Within r2SCAN+rVV10, monolayer WSSe (Se side down) on PdTe2 is found to have a unrelaxed work of separation of 0.284 J/m², a spacing of 3.54 Å, a work function of the contact of 4.80 eV and a change of vacuum level on adding the sheet of 0.578 eV.
Within r2SCAN + SOC, V₂HgRb₂O₇ [R-3m] is found to have a valence spin splitting of 0.00 meV, a valence spin splitting coefficient α of 0.00 eV Å, a conduction spin splitting of 0.00 meV and a conduction spin splitting coefficient α of 0.00 eV Å.
InYBa₂Se₅ [Cmc2₁] was studied in AMSET without the carriers' screening of phonons (r2SCAN's bands fitted to HSE06's, with spin-orbit coupling), where its share of polar phonons in the pure crystal's scattering of holes at 600 K equals 99 %, its ratio of the best axis's peak power factor with holes at 600 K by AMSET to the worst axis's at that doping equals 2.3, its peak power factor with holes at 600 K by AMSET along the best axis equals 2.9 μW/(cm K²), its conductivity with 10¹⁹ holes per cm³ at 600 K by AMSET equals 5 S/cm and its mobility with 10¹⁹ holes per cm³ at 600 K by AMSET equals 3 cm²/(V s).
Within GGA-PBEsol, Rh₂ZnMgN₂ [P4/mmm] is found to have a volume of 11.8 Å³ per atom.